DFT results

Within LDA, Sr<sub>3</sub>As<sub>2</sub> (P-3m1, #164) is found to have a unit cell volume (5 atoms) of 152.7 Å³ and a volume per atom of 30.54 Å³.
AlCaSiN<sub>3</sub> (Cc, #9) was studied in BLYP, where its volume of the conventional unit cell equals 291.1 Å³, its number of formula units Z equals 4 and its volume per atom equals 12.13 Å³.
Within r²SCAN, Mo<sub>2</sub>Ti (P-3m1, #164) is found to have a unit-cell volume of 47.14 Å³, a number of atoms in the cell of 3 and a volume per atom of 15.71 Å³.
Within rev-vdW-DF2, NbSnS4 (C2/m) is found to have a cell volume (12 atoms) of 259.4 Å³.
Within MS-PBEl, TaTi<sub>2</sub>Si<sub>2</sub> (P4/mbm, #127) is found to have a cell volume V (Z = 2) of 152.9 Å³.
LiFe6Ge3Si (R3m) was studied in PBE, where its volume of the unit cell (hexagonal axes) equals 417.6 Å³ and its number of atoms in the cell equals 33.
Within r²SCAN, Bi<sub>2</sub>Y (Cmcm, #63) is found to have a volume of the conventional unit cell (12 atoms) of 357.1 Å³ and a volume per atom of 29.76 Å³.
Within LAK, MnPdSb (I-4m2, #119) (remark: not the ground state) is found to have a unit cell volume of 127.9 Å³ and a number of atoms in the cell of 6.